Calculated properties

| Formula | Symmetry | Method | Result |
|---|---|---|---|
| orthorhombic Mg2Cu3 | Cmce | r2SCAN | ρλ figure of merit along the worst transport axis 13.1 ×10⁻¹⁶ Ω m² |
| tetragonal MoPd6In | P4/mmm | r2SCAN | ρλ figure of merit along the worst transport axis 48.4 ×10⁻¹⁶ Ω m² |
| rhombohedral Ag6AlF12 | R-3 | r2SCAN | ρλ figure of merit along the worst transport axis 595 ×10⁻¹⁶ Ω m²; charge-current spin polarization Pj -100 % |
| tetragonal Co3Ni | P4/mmm | r2SCAN | ρλ figure of merit along the worst transport axis 7.50 ×10⁻¹⁶ Ω m²; charge-current spin polarization Pj 52 % |
| monoclinic V3NiP4 | Pm | r2SCAN | ρλ figure of merit along the worst transport axis 42.4 ×10⁻¹⁶ Ω m²; charge-current spin polarization Pj -28 % |
| rhombohedral Sr3Cu2 | R-3 | r2SCAN | ρλ figure of merit along the worst transport axis 36.6 ×10⁻¹⁶ Ω m² |
| orthorhombic Ba4AgBi8 | Pmm2 | r2SCAN+rVV10 | ρλ figure of merit along the worst transport axis 503 ×10⁻¹⁶ Ω m² |
| orthorhombic TiRhAs | Pnma | r2SCAN | ρλ figure of merit along the worst transport axis 120 ×10⁻¹⁶ Ω m² |
| tetragonal Sc9Hf2Zr | P4/mmm | r2SCAN | ρλ figure of merit along the worst transport axis 73.3 ×10⁻¹⁶ Ω m²; charge-current spin polarization Pj -1 % |
| orthorhombic CrAl6 | Cmcm | r2SCAN | ρλ figure of merit along the worst transport axis 40.9 ×10⁻¹⁶ Ω m² |
| monoclinic BaPd2As2 | P2_1/m | r2SCAN | ρλ figure of merit along the worst transport axis 92.0 ×10⁻¹⁶ Ω m² |
| triclinic Rb2K4AuO | P1 | r2SCAN | ρλ figure of merit along the worst transport axis 70.5 ×10⁻¹⁶ Ω m² |
| CoPd3As2 | Ibam | r2SCAN | ρλ figure of merit along the worst transport axis 47.6 ×10⁻¹⁶ Ω m² |
| tetragonal ScNi2Pd | P4/mmm | r2SCAN | ρλ figure of merit along the worst transport axis 12.2 ×10⁻¹⁶ Ω m²; charge-current spin polarization Pj -4 % |
| BaMg4AuZn2 | R-3m | r2SCAN | ρλ figure of merit along the worst transport axis 44.0 ×10⁻¹⁶ Ω m² |
| tetragonal ScNbSb | I4/mmm | r2SCAN | ρλ figure of merit along the worst transport axis 18.4 ×10⁻¹⁶ Ω m² |
| Ni15CuZn4 | P4/mmm | r2SCAN | ρλ figure of merit along the worst transport axis 10.9 ×10⁻¹⁶ Ω m²; charge-current spin polarization Pj 36 % |
| monoclinic Ba2Zn2Al | C2/m | r2SCAN | ρλ figure of merit along the worst transport axis 53.8 ×10⁻¹⁶ Ω m² |
| orthorhombic YMnSe3 | Pnma | r2SCAN | ρλ figure of merit along the worst transport axis 99.6 ×10⁻¹⁶ Ω m²; charge-current spin polarization Pj 100 % |
| AgMnPtO6 | C2/c | r2SCAN | ρλ figure of merit along the worst transport axis 45.7 ×10⁻¹⁶ Ω m² |
| monoclinic Pd8AgGa2 | C2/m | r2SCAN | ρλ figure of merit along the worst transport axis 15.9 ×10⁻¹⁶ Ω m² |
| tetragonal TaVIr2 | P4/mmm | r2SCAN | ρλ figure of merit along the worst transport axis 12.5 ×10⁻¹⁶ Ω m² |
| orthorhombic BaCoGa2 | Cmcm | r2SCAN | ρλ figure of merit along the worst transport axis 50.1 ×10⁻¹⁶ Ω m² |
| monoclinic Pt6Ge5 | P2_1/m | r2SCAN | ρλ figure of merit along the worst transport axis 63.6 ×10⁻¹⁶ Ω m² |
| orthorhombic InSn3 | Immm | r2SCAN | ρλ figure of merit along the worst transport axis 10.3 ×10⁻¹⁶ Ω m² |
| tetragonal Hf3VRu2 | P4/mmm | r2SCAN | ρλ figure of merit along the worst transport axis 38.8 ×10⁻¹⁶ Ω m² |
| orthorhombic Y3MgAl | Cmcm | r2SCAN | ρλ figure of merit along the worst transport axis 55.9 ×10⁻¹⁶ Ω m² |
| rhombohedral La2YPt9 | R-3m | r2SCAN | ρλ figure of merit along the worst transport axis 24.8 ×10⁻¹⁶ Ω m² |
| hexagonal Ti6FeSi2 | P-62m | r2SCAN | ρλ figure of merit along the worst transport axis 25.4 ×10⁻¹⁶ Ω m² |
| tetragonal CaPdN | P4_2/mmc | r2SCAN | ρλ figure of merit along the worst transport axis 236 ×10⁻¹⁶ Ω m² |
| hexagonal ordered MgZrGa0.5Al0.5 | P-6m2 | r2SCAN | ρλ figure of merit along the worst transport axis 39.7 ×10⁻¹⁶ Ω m² |
| orthorhombic Yb8Si11 | Imm2 | r2SCAN | ρλ figure of merit along the worst transport axis 79.5 ×10⁻¹⁶ Ω m² |